Compound & Symmetry & Functional & E_above_hull [meV atom⁻¹] & Cohesion energy [eV atom⁻¹] & N(EF) [per eV per atom] & Band value of the electronic specific heat coefficient [mJ/(mol K²)] & Crystal density [g/cc] & Formation enthalpy with spin-orbit coupling [eV atom⁻¹] \\
\hline
Ta2RhAu & P4/mmm & DFT (r2SCAN) & 72 & 6.47 & 0.83 & 7.84 & 16.72 & -0.294 \\
CaLaIr2Zn & Imm2 & DFT (r2SCAN) & 0.0 & 4.98 & 0.40 & 4.70 & 9.91 & -0.611 \\